r²SCAN+U+rVV10 predicts that K$_4$Ti$_4$OBr$_{12}$ (C2/m) has an electron mass (at 3° from a) of 20 m_e and an electron mass (along b) of 23 m_e.

r²SCAN+rVV10 gives ZnC$_8$O$_4$F$_4$·4H$_2$O (P$\bar{1}$) an electron mass (at 11° from [10−1]) of 3.0 m_e, an electron mass (at 31° from the normal to the bc plane) of 11 m_e and an electron mass (at 12° from b) of 22 m_e.

DFT (r2SCAN) predicts that Y$_2$Zr$_2$O$_7$ (P2$_1$) has an electron mass (along b) of 2.3 m_e, an electron mass (along a) of 3.9 m_e and an electron mass (normal to the ab plane) of 28 m_e.

DFT (r2SCAN) gives BaSr$_4$Au$_2$O$_8$ (I4/mmm) an electron mass (in the ab plane) of 0.44 m_e and an electron mass (along c) of 1.2 m_e.

r²SCAN+U+rVV10 gives RbMgVI$_6$ (C2) an electron mass (normal to the bc plane) of 3.5 m_e and an electron mass (along b) of 6.9 m_e.

r²SCAN+rVV10 predicts that Cs3Pu2ZrTe6 (C2/m) has an electron mass (along b) of 2.0 m_e, an electron mass (at 8° from a) of 3.1 m_e and an electron mass (at 8° from the normal to the ab plane) of 12 m_e.

r²SCAN+rVV10 gives K2MgBr3F (Immm) an electron mass (along b) of 0.32 m_e, an electron mass (along c) of 0.33 m_e and an electron mass (along a) of 0.47 m_e.

DFT (r2SCAN) predicts that Y$_2$SeF$_4$ (R$\bar{3}$m) has an electron mass (in the ab plane) of 0.58 m_e and an electron mass (along c) of 0.52 m_e.

r²SCAN+U gives Cs$_2$CoU$_3$O$_{12}$ (R$\bar{3}$m) an electron mass (in the ab plane) of 18 m_e.

DFT (r2SCAN) gives K$_2$Np$_2$O$_7$ (Imma) an electron mass (along b) of 2.5 m_e, an electron mass (along a) of 3.8 m_e and an electron mass (along c) of 5.3 m_e.

DFT (r2SCAN) gives beta-BaCu$_4$S$_3$ an electron mass (along c) of 0.20 m_e, an electron mass (along a) of 0.44 m_e and an electron mass (along b) of 0.52 m_e.

DFT (r2SCAN) predicts that TlAsF$_6$ (R$\bar{3}$) has an electron mass (in the ab plane) of 0.81 m_e and an electron mass (along c) of 1.4 m_e.